compound  symmetry  system  method  remark  result
trigonal CdBiAs  P3m1, trigonal  -  r2SCAN  -  average volume per atom 27 Å3/atom
monoclinic HfO2  P21/c  Si on Hf's site next to interstitial O  HSE06  shallow levels aren't counted  highest thermodynamically stable charge state 2 e
LiPd(101̄0) grown on MgAl₂O₄(110)  -  -  r²SCAN+rVV10  -  minimum distance across the interface d_min 1.94 angstrom; interface dipole 1.15 eV
tetragonal AgGa₅Se₄S₄  P4̄2m, tetragonal  holes  HSE06 with spin–orbit coupling  -  Seebeck coefficient (1e+18 cm⁻³ doping, 600 K) 680 uV/K; Seebeck coefficient (1e+19 cm⁻³ doping, 600 K) 481 uV/K; Seebeck coefficient (1e+20 cm⁻³ doping, 600 K) 283 uV/K; Seebeck coefficient (1e+21 cm⁻³ doping, 600 K) 96 uV/K